DFT results

ZrIrNiAl (F-43m) by PBEsol+DMFT => Sommerfeld parameter γ 6.860 mJ/(mol K²)
tetragonal NbTiO4 (I-4m2), ε_[001] = -2%, uniaxial by PBEsol+DMFT => Sommerfeld parameter γ 35.004 mJ/(mol K²)
orthorhombic Co2V (Immm), constrained to the WCo2 lattice by PBEsol+DMFT => Sommerfeld parameter γ 23.166 mJ/(mol K²)
Ta6VW5 (Immm) by DFT-r2SCAN => hull distance 21 meV atom⁻¹, cohesive energy 7.78 eV/atom, density of states at the Fermi level 0.66 per eV per atom, bare linear specific-heat coefficient γb 18.6 mJ/(mol K²), volumetric mass density 17.01 g/cm^3, ΔHf (incl. SOC) -0.090 eV/atom
NiCu3Zn2 (C2/m) by DFT-r2SCAN => hull distance 39 meV atom⁻¹, cohesive energy 3.31 eV/atom, density of states at the Fermi level 0.28 per eV per atom, bare linear specific-heat coefficient γb 3.90 mJ/(mol K²), volumetric mass density 8.88 g/cm^3
glassy Te32Ge31Se30Sb7 by r2SCAN+rVV10 (remark: a learned potential made the glass) => vibrational entropy at 300 K 5.28 k_B per atom, ZPE 23.5 meV atom⁻¹
monoclinic AlMnV4 (C2/m) by DFT-r2SCAN => hull distance 119 meV atom⁻¹, cohesive energy 4.39 eV/atom, density of states at the Fermi level 0.77 per eV per atom, bare linear specific-heat coefficient γb 10.98 mJ/(mol K²), volumetric mass density 5.87 g/cm^3
monoclinic InMg2CuSe4 (Cm) by r2SCAN+rVV10 => isochoric molar heat capacity at 50 K 69.6 J/(mol K), isochoric molar heat capacity at 100 K 128.0 J/(mol K), isochoric molar heat capacity at 200 K 173.6 J/(mol K), isochoric molar heat capacity at 298 K 187.2 J/(mol K), isochoric molar heat capacity at 600 K 196.0 J/(mol K), isochoric molar heat capacity at 1000 K 198.4 J/(mol K)
Co3Ni (R-3m) by DFT-r2SCAN => hull distance 36 meV atom⁻¹, cohesive energy 4.69 eV/atom, density of states at the Fermi level 0.81 per eV per atom, bare linear specific-heat coefficient γb 7.60 mJ/(mol K²), volumetric mass density 9.15 g/cm^3
orthorhombic BaZnC2N4 (Pbca) by DFT-r2SCAN => phonon entropy at 50 K 17.6 J/(mol K), phonon entropy at 100 K 54.4 J/(mol K), phonon entropy at 200 K 119.2 J/(mol K), phonon entropy at 298 K 168.8 J/(mol K), phonon entropy at 600 K 276.0 J/(mol K), phonon entropy at 1000 K 365.6 J/(mol K)
MgCr4S8 (F-43m) by DFT-r2SCAN => hull distance 81 meV atom⁻¹, cohesive energy 4.02 eV/atom, density of states at the Fermi level 0.22 per eV per atom, bare linear specific-heat coefficient γb 6.9 mJ/(mol K²), volumetric mass density 3.32 g/cm^3
ZrTiMn4 (C2/m) by DFT-r2SCAN => cohesive energy 4.02 eV/atom, density of states at the Fermi level 0.52 per eV per atom, bare linear specific-heat coefficient γb 7.38 mJ/(mol K²), volumetric mass density 6.43 g/cm^3
amorphous Sb24As18Se58 by r2SCAN+rVV10 (remark: a learned potential made the glass) => vibrational entropy at 300 K 5.28 k_B per atom, ZPE 23.5 meV atom⁻¹
monoclinic SnAu8Pd2 (C2/m) by DFT-r2SCAN => hull distance 87 meV atom⁻¹, cohesive energy 3.59 eV/atom, density of states at the Fermi level 0.34 per eV per atom, bare linear specific-heat coefficient γb 8.9 mJ/(mol K²), volumetric mass density 16.49 g/cm^3, ΔHf (incl. SOC) -0.055 eV/atom
orthorhombic GaNb (Cmcm), -1% (010) biaxial strain by PBEsol+DMFT => Sommerfeld parameter γ 1.284 mJ/(mol K²)
trigonal Ga2NbZr3C2 (P3m1) by PBEsol+DMFT => Sommerfeld parameter γ 7.128 mJ/(mol K²)
Ba3Mg3Ag8 (Immm) by DFT-r2SCAN => hull distance 53 meV atom⁻¹, cohesive energy 2.65 eV/atom, density of states at the Fermi level 0.47 per eV per atom, bare linear specific-heat coefficient γb 15.5 mJ/(mol K²), volumetric mass density 6.31 g/cm^3
orthorhombic TiPdO4 (Cmmm) by DFT-r2SCAN => isochoric molar heat capacity at 50 K 9.6 J/(mol K), isochoric molar heat capacity at 100 K 36.6 J/(mol K), isochoric molar heat capacity at 200 K 82.8 J/(mol K), isochoric molar heat capacity at 298 K 109.2 J/(mol K), isochoric molar heat capacity at 600 K 136.8 J/(mol K), isochoric molar heat capacity at 1000 K 144.6 J/(mol K)
orthorhombic SnAlSr2Te5 (Cmc21) by r2SCAN+rVV10 => hull distance 43 meV atom⁻¹, cohesive energy 3.72 eV/atom, density of states at the Fermi level 0.29 per eV per atom, bare linear specific-heat coefficient γb 6.03 mJ/(mol K²), volumetric mass density 5.37 g/cm^3, ΔHf (incl. SOC) -1.084 eV/atom
tetragonal Ga4PAs2Sb (P-42m) by DFT-PBEsol => lowest zone-center optical phonon frequency (negative if imaginary) 66.01 1/cm, average linear thermal expansion coefficient at 300 K 5.598 ppm/°C, overall Grueneisen parameter (T = 300 K) 0.685, constant-pressure heat capacity (Cp) at 300 K 185.60 J/(mol K), entropy S at T = 298.15 K 265.44 J/(mol K)
orthorhombic Sn4Zn4Ca3 (Immm) by DFT-r2SCAN => hull distance 32 meV atom⁻¹, cohesive energy 2.75 eV/atom, density of states at the Fermi level 0.16 per eV per atom, bare linear specific-heat coefficient γb 4.2 mJ/(mol K²), volumetric mass density 5.58 g/cm^3, ΔHf (incl. SOC) -0.458 eV/atom
orthorhombic WNb2TaTe8 (Imm2) by PBEsol+DMFT => Sommerfeld parameter γ 22.86 mJ/(mol K²)
Ca2AuSb (Fm-3m) by PET-OMAD-S (machine-learned potential) => lowest zone-center optical phonon frequency (negative if imaginary) 47.65 1/cm, average linear thermal expansion coefficient at 300 K 24.07 ppm/°C, overall Grueneisen parameter (T = 300 K) 2.174, constant-pressure heat capacity (Cp) at 300 K 101.44 J/(mol K), entropy S at T = 298.15 K 185.64 J/(mol K)
rhombohedral VCr3AlS8 (R3m) by DFT-r2SCAN => isochoric molar heat capacity at 50 K 39 J/(mol K), isochoric molar heat capacity at 100 K 129 J/(mol K), isochoric molar heat capacity at 200 K 240 J/(mol K), isochoric molar heat capacity at 298 K 281 J/(mol K), isochoric molar heat capacity at 600 K 312 J/(mol K), isochoric molar heat capacity at 1000 K 320 J/(mol K)